Simulation summary

orthorhombic Sr2NiH6 [No. 64] was studied in r2SCAN, where its unit cell volume (36 atoms) equals 403.6 Å³ and its volume per atom equals 11.21 Å³.
Within PBEsol, cubic potassium sulphide (K2S) [No. 225] is found to have a unit cell volume (Z = 4) of 390.6 Å³.
Within vdW-DF-cx, hexagonal TiMo3S8 [No. 187] is found to have a unit cell volume of 213.3 Å³ and a number of formula units Z of 1.
Within PBEsol, rhombohedral BeZn4S4Se [No. 160] is found to have a unit cell volume (hexagonal axes) of 564.9 Å³ and a number of atoms in the cell of 30.
Within LAK, FeB-type YPt is found to have a unit cell volume of 184.4 Å³, a number of formula units Z of 4 and a volume per atom of 23.05 Å³.
Within r2SCAN, tetragonal MgZn4 [No. 87] is found to have a unit cell volume of 154.4 Å³, a number of atoms in the cell of 10 and a volume per atom of 15.44 Å³.
altaite (lead(II) telluride) was studied in r2SCAN, where its unit cell volume equals 279.2 Å³, its number of formula units Z equals 4 and its volume per atom equals 34.90 Å³.
rhombohedral AlIn3Ge4O14 [No. 166] was studied in HSE06, where its unit cell volume (hexagonal axes, 66 atoms) equals 667.7 Å³.
HfSnS2Se2 [Pm] was studied in rev-vdW-DF2, where its unit cell volume (Z = 1) equals 148.3 Å³.
trigonal BeZn2Se3 [No. 156] was studied in optB86b-vdW, where its unit cell volume (Z = 1) equals 126.6 Å³.
Within SevenNet-0 (machine-learned potential), monoclinic Hf2Ti3NbN6 [No. 8] is found to have a unit cell volume of 254.9 Å³ and a number of formula units Z of 2.
Within PBEsol, orthorhombic MgZn3Se2Te2 [No. 65] is found to have a unit cell volume (16 atoms) of 342.3 Å³.
Within r²SCAN+D3(BJ), monoclinic Zr2TiS3Se3 [No. 8] is found to have a unit cell volume (Z = 2) of 415.7 Å³.
TaNb [Pmm2] was studied in BEEF-vdW, where its unit cell volume equals 146.2 Å³, its number of formula units Z equals 4 and its volume per atom equals 18.28 Å³.
NbPt [P4/nmm] was studied in LDA, where its unit cell volume (Z = 2) equals 63.21 Å³.
cubic thorium disilicide (ThSi2) [No. 225] was studied in PBEsol, where its unit cell volume equals 303.5 Å³ and its number of atoms in the cell equals 12.
Within HSEsol, tetragonal copper(I) azide (CuN3) [No. 88] is found to have a unit cell volume (32 atoms) of 461.8 Å³.
Within PET-OMat-S (machine-learned potential), SrBaO2 [I41/amd] is found to have a unit cell volume of 318.4 Å³ and a number of atoms in the cell of 16.
rhombohedral ZIS was studied in r²SCAN+D4, where its unit cell volume (hexagonal axes) equals 478.8 Å³ and its number of formula units Z equals 3.
Within PBEsol, orthorhombic Mg4TiIn [No. 38] is found to have a unit cell volume (Z = 2) of 252.6 Å³.
SrGa2Ge2O8 [C2/c] was studied in r2SCAN, where its unit cell volume (Z = 8) equals 1563 Å³.
Within PET-MAD-S 1.6 (machine-learned potential), rhombohedral HfTi3N4 [No. 166] is found to have a unit cell volume (hexagonal axes) of 241.9 Å³, a number of atoms in the cell of 24 and a volume per atom of 10.08 Å³.
Within PET-OMat-S (machine-learned potential), TaW4Ge3Si7 [Cm] is found to have a unit cell volume (Z = 2) of 431.3 Å³ and a volume per atom of 14.38 Å³.
Within r2SCAN, VSb4 [C2/c] (remark: doubtful: it relaxed to a cell whose proportions differ from the given one's by over 8%) is found to have a unit cell volume (20 atoms) of 577.8 Å³ and a volume per atom of 28.89 Å³.
Within r²SCAN+U, orthorhombic U5O12Cl [No. 51] is found to have a unit cell volume (36 atoms) of 583.6 Å³.
Within r²SCAN+U, Li2Mn2O5 [C2] is found to have a unit cell volume (Z = 4) of 324.4 Å³.
Ce2B3C2 [Cmmm] was studied in PBE, where its unit cell volume equals 178.8 Å³ and its number of formula units Z equals 2.
Cu2Al2S3Te [C2] was studied in PET-MAD-S 1.6 (machine-learned potential), where its unit cell volume equals 325.1 Å³ and its number of formula units Z equals 2.
Within PBE, rhombohedral Li2Al4PtNi [No. 166] is found to have a unit cell volume (hexagonal axes, Z = 3) of 322.7 Å³ and a volume per atom of 13.44 Å³.
Within r2SCAN, CsIrV2O8 [P-3] is found to have a unit cell volume (Z = 1) of 211.0 Å³ and a volume per atom of 17.58 Å³.
Within LDA, CsYCdBr6 [P312] is found to have a unit cell volume (Z = 1) of 336.2 Å³.
Within r²SCAN+rVV10, monoclinic YCuTe2 [No. 10] is found to have a unit cell volume of 219.9 Å³ and a number of formula units Z of 2.